Computed values

Crystal  Space group  Method  Result
tin carbide  P6₃mc  PET-MAD-S 1.6 (machine-learned potential)  conventional cell volume 128.6 Å³; number of atoms in the cell 8; volume per atom 16.08 Å³
Ta₂Ag₂Se₅  P-1  r²SCAN+rVV10  conventional cell volume 1603 Å³; number of formula units Z 8; volume per atom 22.26 Å³
SnCuBaS₄  I4mm  SevenNet-l3i5 (machine-learned potential)  conventional cell volume (Z = 2) 333.9 Å³
Ru₄ZrHf₃  Pmmm  r2SCAN  conventional cell volume 135.6 Å³; number of atoms in the cell 8
AuNdSb₂  P4/nmm  r²SCAN+rVV10  conventional cell volume (Z = 2) 201.1 Å³
Ga3AlN2P2  Cm  r2SCAN  conventional cell volume 244.5 Å³; number of formula units Z 2
Rh₃Gd₅  P6₃/mcm  r2SCAN  conventional cell volume (Z = 2) 381.3 Å³
Ga₄Co₅Mn  P4/mmm  MACE-MPA-0 (machine-learned potential)  conventional cell volume 119.5 Å³; number of formula units Z 1
RhK₃O₂  Pnma  r2SCAN  conventional cell volume 534.2 Å³; number of atoms in the cell 24; volume per atom 22.26 Å³
anatase titanium dioxide  -  PBE  conventional cell volume 140.2 Å³; number of formula units Z 4; volume per atom 11.68 Å³
Ru₂WTa₃  Imma  r2SCAN  conventional cell volume 384.9 Å³; number of formula units Z 4
Ag₂K₁₃P₅  P6₃/mmc  r²SCAN+rVV10  conventional cell volume 1300 Å³; number of atoms in the cell 40